Calculated properties

With r2SCAN meta-GGA, we obtain for CoNi6Rh [P4/mmm] a principal EFG component V_zz at the Co site of 4.96 ×10²¹ V/m², an asymmetry parameter η of the Co EFG tensor of 0.00, a magnitude of the Co quadrupole coupling constant of 50.3 MHz, a highest nuclear quadrupole resonance frequency of cobalt of 10.8 MHz, a principal EFG component V_zz at the Rh site of -0.67 ×10²¹ V/m² and an asymmetry parameter η of the Rh EFG tensor of 0.00.
With r2SCAN meta-GGA, we obtain for TiV2Mo6 [C2/m] a Ti 3d partial density of states at the Fermi level per eV per Ti atom of 0.67, a V 3d partial density of states at the Fermi level per eV per V atom of 0.93 and a Mo 4d partial density of states at the Fermi level per eV per Mo atom of 0.35.